DFT results

Crystal & Symmetry & Functional & Nearest neighbours (V–Cl) [Å] & Nearest neighbours (Li–Cl) [Å] & Nearest neighbours (Pb–Cl) [Å] \\
\hline
LiPbVCl6 & P312 & r2SCAN+U & 2.40 & 2.54 & 2.90 \\